DFT results

Within r²SCAN, Zr2Ni9Ge (P4/mmm) is found to have a field gradient Vzz (Zr) of 0.82 ×10²¹ V/m², a field gradient's asymmetry (Zr) of 0.00, a quadrupole coupling size (Zr) of 3.48 MHz, a highest NQR line (Zr) of 1.04 MHz, a field gradient Vzz (Ge) of 0.24 ×10²¹ V/m² and a field gradient's asymmetry (Ge) of 0.00. Within r²SCAN, Mo1 Ru3 (P6_3/mmc) is found to have a lowest optical phonon at the zone centre (negative if imaginary) of 119.5 cm⁻¹. non-crystalline Nb–La–O (18.8 at.% Nb, 13.6 at.% La and 67.5 at.% O) was studied in r2SCAN+rVV10 (remark: a learned potential made the glass; this method failed its lab check; its conductivities tend to be low), where its Allen-Feldman thermal conductivity (600 K) equals 0.780 W/(m K). Fe22ZnC6 (Fm-3m) was studied in r2SCAN + spin-orbit coupling, where its spin magnetisation equals 2.13 T.